{"formula": "V (110)/MgTiO₃ (101̄4) (ilmenite structure) stack", "xc": "r2SCAN+rVV10 with HSE06 band edges", "electron injection barrier [eV]": 0.88}
{"formula": "K₂ZrTaN₆", "sg": "No. 123", "case": "P4/mmm chemical order, 67% hetero-pairs", "xc": "HSEsol", "calculated Eg [eV]": 0.0}
{"formula": "Ti₅Pt", "sg": "No. 65", "xc": "DFT (r2SCAN)", "Ti 3d projected DOS at the Fermi level (states/eV per Ti atom)": 0.67, "Pt 5d projected DOS at the Fermi level (states/eV per Pt atom)": 0.14}
{"formula": "Ag₂GeS₃", "sg": "No. 9", "xc": "DFT (r2SCAN)", "Raman shift Δν̃ of the most intense peak [1/cm]": 392, "percent area of the most intense Raman band": 33, "scattering efficiency of the strongest Raman line [×10⁻⁹ per cm per sr]": 9400, "total Raman scattering efficiency [×10⁻⁹ per cm per sr]": 29000, "directionally averaged high-frequency permittivity": 7.41}
{"formula": "Cu3Mn3Te8", "sg": "R-3m", "xc": "DFT (r2SCAN)", "mean atoms-in-molecules (AIM) basin volume for Cu [Å³]": 15.7, "mean atoms-in-molecules (AIM) basin volume for Mn [Å³]": 12.6, "mean atoms-in-molecules (AIM) basin volume for Te [Å³]": 33.5}
{"formula": "Ag₂Cu₂TiS₄", "sg": "No. 121", "xc": "DFT (r2SCAN)", "one-dimensional rms displacement of Ag atoms at 298 K [Å]": 0.166, "one-dimensional rms displacement of Cu atoms at 298 K [Å]": 0.130, "one-dimensional rms displacement of Ti atoms at 298 K [Å]": 0.084, "one-dimensional rms displacement of S atoms at 298 K [Å]": 0.112}
{"formula": "Mg₂ZrNb₃N₆", "sg": "No. 12", "xc": "DFT (r2SCAN)", "Zr quadrupolar coupling magnitude [MHz]": 10.6, "highest zero-field quadrupole resonance frequency of the Zr nuclei [MHz]": 3.02}
{"formula": "PtIrO₄", "sg": "No. 109", "xc": "DFT (r2SCAN)", "formation energy relative to the convex hull [meV/atom]": 23, "cohesive energy [eV atom⁻¹]": 4.79, "crystal density [g cm⁻³]": 11.6, "formation energy per atom including spin-orbit coupling [eV atom⁻¹]": -0.797}
{"formula": "perovskite CaPbO₃", "xc": "HSE06+SOC", "carrier concentration n = p in the undoped material at 900 K [cm^-3]": 2.5e+15}
{"formula": "Cu₂AlBS₄", "sg": "No. 82", "case": "Mg_Al", "xc": "r2SCAN with HSE06 band edges", "acceptor ionization energy (1-/0) [eV]": 0.15, "(1-/0) charge transition level below the CBM [eV]": 2.85}
{"formula": "zinc-blende Si₀.₅Ge₀.₅", "xc": "DFT (r2SCAN)", "Vickers hardness (empirical model) [GPa]": 9.710, "longitudinal wave velocity of the polycrystalline aggregate [km/s]": 6.591, "polycrystalline shear wave velocity [km/s]": 4.047, "ΘD (elastic) [K]": 479.7}
{"formula": "ZnCr₃O(PO₄)₃", "sg": "No. 11", "xc": "r2SCAN+U", "μ0M [T]": 0.15}
{"formula": "CaCu₃Rh₄O₁₂", "sg": "No. 204", "xc": "DFT (r2SCAN)", "Rh quadrupolar asymmetry parameter ηQ": 0.00, "principal EFG component Vzz at the O site [×10²¹ V/m²]": -13.8, "O quadrupolar asymmetry parameter ηQ": 0.14, "O quadrupolar coupling magnitude [MHz]": 8.54, "highest zero-field quadrupole resonance frequency of the O nuclei [MHz]": 2.55}
{"formula": "Na₂TlIn₆", "sg": "No. 166", "xc": "DFT (r2SCAN)", "principal EFG component Vzz at the In site [×10²¹ V/m²]": 10.4, "In quadrupolar asymmetry parameter ηQ": 0.17, "In quadrupolar coupling magnitude [MHz]": 193, "highest zero-field quadrupole resonance frequency of the In nuclei [MHz]": 32.2}
{"formula": "BaIn₂ThBr₈", "sg": "No. 47", "xc": "r2SCAN+rVV10", "minimum Th–Br interatomic distance [Å]": 2.94, "minimum In–Br interatomic distance [Å]": 3.17, "minimum Ba–Br interatomic distance [Å]": 3.26}
{"formula": "α-Al2O3", "sg": "R-3c", "case": "F on O's site next to interstitial O", "xc": "hybrid DFT (HSE06)", "remark": "F_O–O_i(-1) has rearranged away from the named sites; shallow levels aren't counted", "most negative thermodynamically stable charge state [e]": -1}
{"formula": "Ti₃W₂O₁₂", "sg": "No. 60", "xc": "DFT (r2SCAN)", "calculated Eg [eV]": 2.7}
{"formula": "Ca₂Bi", "sg": "No. 139", "case": "for T = 600 K", "xc": "r2SCAN+rVV10", "κL,a [W/m-K]": 1.6, "κL,b [W/m-K]": 1.6, "lattice thermal conductivity along the c axis [W/m-K]": 1.3}
{"formula": "CuHg2F8", "sg": "C2/m", "xc": "DFT (r2SCAN)", "minimum Cu–F interatomic distance [Å]": 1.80, "minimum Hg–F interatomic distance [Å]": 2.18}
{"formula": "α-quartz SiO₂", "sg": "No. 154", "case": "(C_Si + Mg_Si) complex", "xc": "PBE0", "remark": "C_Si–Mg_Si(+2) can rearrange into a lower defect; the host may rearrange around C_Si–Mg_Si(+2); the host may rearrange around C_Si–Mg_Si(+1); C_Si–Mg_Si can rearrange into a lower defect", "(1+/2+) charge transition level above the VBM [eV]": 0.89}
{"formula": "WTe₂", "sg": "No. 187", "xc": "r2SCAN+rVV10", "mean atoms-in-molecules (AIM) basin volume for W [Å³]": 16.8, "mean atoms-in-molecules (AIM) basin volume for Te [Å³]": 34.0}
{"formula": "Y2Co3Al9", "sg": "Cmcm", "xc": "r2SCAN+DMFT at 600 K with a fixed double counting, paramagnetic", "Eg (DMFT, paramagnetic) [eV]": 0.0, "correlation-induced mass enhancement calculated with DMFT": 1.14, "maximum instantaneous local moment along a single axis (DMFT) [μB]": 1.32, "maximum persistent local magnetic moment along one axis in the paramagnetic state (DMFT) [μB]": 0.10}
{"formula": "Y₂Pt₃CuGe₄", "sg": "No. 115", "case": "neutral Va_Pt (4-fold site), 30-atom supercell, referenced to the pure elements", "xc": "r2SCAN+SOC", "remark": "doubtful: it includes the strain energy of another functional's geometry", "formation energy [eV]": 2.0}
{"formula": "Ra2NpO2(PO4)2", "sg": "C2/m", "xc": "r2SCAN+U", "magnitude of the Np spin magnetic moment with spin-orbit coupling [μB]": 0.75, "total ms (with SOC) [μB per formula unit]": 0.94}